crystal & symmetry & functional & 450 nm reflectance [%] & 550 nm reflectance [%] & 633 nm reflectance [%] & 650 nm reflectance [%] \\
\hline
CaYAgAl & F-43m & r2SCAN & 45 & 42 & 47 & 48 \\
VFe4Sn & F-43m & r2SCAN & 56 & 56 & 62 & 63 \\
VCo2Zn & Fm-3m & r2SCAN & 67 & 60 & 57 & 57 \\
Sr3Zn2Ga & P4/mmm & r2SCAN & 63 & 62 & 63 & 63 \\
Ta3Nb4 & I4/mmm & r2SCAN & 50 & 45 & 49 & 52 \\
Hf2WAu & P4/mmm & r2SCAN & 51 & 47 & 47 & 47 \\
Nb3Rh4Pd & Pmma & r2SCAN & 60 & 60 & 62 & 63 \\
Y2MgZn2 & P4/mbm & r2SCAN & 61 & 54 & 53 & 53 \\